CuAu-ordered AlGaN2 [P-4m2]; DFT-PBEsol; unit cell volume 43.68 Å³; number of atoms in the cell 4
InAlPAs [Pmm2]; PET-OMat-S (machine-learned potential); unit cell volume 99.30 Å³; number of atoms in the cell 4; volume per atom 24.83 Å³
ScHf5N4 [C2/m]; DFT-PBEsol; unit cell volume 272.2 Å³; number of formula units Z 2; volume per atom 13.61 Å³
rhombohedral barium titanium oxide; DFT-HSE06; unit cell volume (hexagonal axes) 194.1 Å³; number of atoms in the cell 15
Al4PAs3 [Amm2]; DFT-r2SCAN; unit cell volume 355.8 Å³; number of formula units Z 2
BeZn2S2Te [Imm2]; DFT-PBE; unit cell volume 251.8 Å³; number of atoms in the cell 12
YSI [Pmmn]; rev-vdW-DF2; unit cell volume 202.8 Å³; number of formula units Z 2
Al5N3O3 [Pmm2]; DFT-PBEsol; unit cell volume 124.8 Å³; number of formula units Z 1; volume per atom 11.35 Å³
ThPtSi [I41md]; DFT-r2SCAN; unit cell volume (Z = 4) 256.2 Å³
CsAgGeF6 [P312]; DFT-r2SCAN; unit cell volume (Z = 1) 179.5 Å³
Ni7O8 [Cmmm]; r²SCAN+U; unit cell volume 285.0 Å³; number of formula units Z 2
Sn3As2Se5S [P1]; DFT-PBEsol; unit cell volume 295.0 Å³; number of atoms in the cell 11
Nb3MoRu2 [P4/mmm]; SevenNet-0 (machine-learned potential); unit cell volume 98.98 Å³; number of atoms in the cell 6
KNaMoO2F4 [P4/nmm]; DFT-r2SCAN; unit cell volume (Z = 2) 294.5 Å³; volume per atom 16.36 Å³
HfZrS3Se [Cm]; PBE+D3(BJ); unit cell volume 268.6 Å³; number of formula units Z 2
Pb2Hf7O16 [R-3]; DFT-r2SCAN; unit cell volume (hexagonal axes) 949.5 Å³; number of atoms in the cell 75